Computed values

With r²SCAN+rVV10, we obtain for monoclinic SbO(PO4) (#15) a density of 4.49 g/cm³, an energy above competing phases of -104 meV/atom and a cohesive energy of 4.90 eV/atom. Calculations on FeSnPb2O6 (R-3) (R-3 order with 100% unlike pairs) with r²SCAN+rVV10 yield a density of 7.450 g/cm³, a mean distance to the nearest neighbour of 2.015 Å, a lattice constant a of 5.279 Å and a lattice constant c of 37.96 Å.